DFT results

Formula; Space group; Functional; Result
InI; Fm-3m; r²SCAN; unit cell volume (8 atoms) 339.5 Å³
glaserite-type Rb₃YV₂O₈; -; r²SCAN; "unit cell volume 244.7 Å³; number of atoms in the cell 14"
C12H22O6Zn; P-1; r2SCAN+rVV10; unit cell volume (41 atoms) 351.4 Å³
PbMg₄S₃Se₂; C2/m, No. 12; PET-OMAD-S (machine-learned potential); unit cell volume (20 atoms) 404.7 Å³
Fe8Co4PbGe3; P-43m; SevenNet-l3i5 (machine-learned potential); unit cell volume (16 atoms) 199.1 Å³
NdMn₄Bi₁₂; Im-3, No. 204; PBE; "unit cell volume 994.2 Å³; number of formula units Z 2"
Rb₇TlTe₄; R-3m, No. 166; r²SCAN; "unit cell volume (hexagonal axes) 3663 Å³; number of formula units Z 6"
Nb₂Ru₂Al; C2/m, No. 12; HSE06; unit cell volume (10 atoms) 160.8 Å³